Calculated properties

Q: What does r2SCAN give for CoPd4Zn5 (P4/mmm)?
A: The plasma frequency is 5.13 eV, the rms Fermi velocity is 6.59 ×10⁵ m/s, the resistivity times mean free path is 13.6 ×10⁻¹⁶ Ω m², the lowest plasma frequency is 4.32 eV, the highest plasma frequency is 5.50 eV and the resistivity times mean free path along best axis is 11.5 ×10⁻¹⁶ Ω m².

Task: estimate the r2SCAN result for MnBPO (Pmc21).
Answer: plasma frequency 0.62 eV, rms Fermi velocity 1.70 ×10⁵ m/s, resistivity times mean free path 246 ×10⁻¹⁶ Ω m², lowest plasma frequency 0.55 eV, highest plasma frequency 0.68 eV and resistivity times mean free path along best axis 211 ×10⁻¹⁶ Ω m²

Task: estimate the r2SCAN result for La2Rh3PdIn2 (P3m1).
Answer: plasma frequency 3.56 eV, rms Fermi velocity 4.35 ×10⁵ m/s, resistivity times mean free path 18.0 ×10⁻¹⁶ Ω m², lowest plasma frequency 2.49 eV, highest plasma frequency 3.99 eV and resistivity times mean free path along best axis 14.7 ×10⁻¹⁶ Ω m²

Task: estimate the r2SCAN result for TaZnGa2 (P4/mmm).
Answer: plasma frequency 6.87 eV, rms Fermi velocity 7.93 ×10⁵ m/s, resistivity times mean free path 8.98 ×10⁻¹⁶ Ω m², lowest plasma frequency 6.81 eV, highest plasma frequency 6.98 eV and resistivity times mean free path along best axis 8.91 ×10⁻¹⁶ Ω m²

Q: What does r2SCAN give for MnCo2 (Cmmm)?
A: The plasma frequency is 4.42 eV, the rms Fermi velocity is 6.07 ×10⁵ m/s, the resistivity times mean free path is 17.3 ×10⁻¹⁶ Ω m², the lowest plasma frequency is 4.30 eV, the highest plasma frequency is 4.49 eV and the resistivity times mean free path along best axis is 16.0 ×10⁻¹⁶ Ω m².

Task: estimate the r2SCAN result for Ta3VB8 (P6/mmm).
Answer: plasma frequency 6.59 eV, rms Fermi velocity 6.55 ×10⁵ m/s, resistivity times mean free path 7.87 ×10⁻¹⁶ Ω m², lowest plasma frequency 6.10 eV, highest plasma frequency 6.82 eV and resistivity times mean free path along best axis 7.26 ×10⁻¹⁶ Ω m²

Task: estimate the r2SCAN result for KRu2P2 (I4/mmm).
Answer: plasma frequency 3.51 eV, rms Fermi velocity 4.66 ×10⁵ m/s, resistivity times mean free path 19.2 ×10⁻¹⁶ Ω m², lowest plasma frequency 2.37 eV, highest plasma frequency 3.95 eV and resistivity times mean free path along best axis 15.4 ×10⁻¹⁶ Ω m²

Q: What does r2SCAN give for ordered CuSe0.25S0.75 (Pmn21)?
A: The plasma frequency is 4.20 eV, the rms Fermi velocity is 3.99 ×10⁵ m/s, the resistivity times mean free path is 11.9 ×10⁻¹⁶ Ω m², the lowest plasma frequency is 4.00 eV, the highest plasma frequency is 4.48 eV and the resistivity times mean free path along best axis is 10.5 ×10⁻¹⁶ Ω m².

Task: estimate the r2SCAN+rVV10 result for Ag5Br4Cl2 (C2/m).
Answer: plasma frequency 1.28 eV, rms Fermi velocity 1.59 ×10⁵ m/s, resistivity times mean free path 52.3 ×10⁻¹⁶ Ω m², lowest plasma frequency 0.68 eV, highest plasma frequency 1.82 eV and resistivity times mean free path along best axis 27.1 ×10⁻¹⁶ Ω m²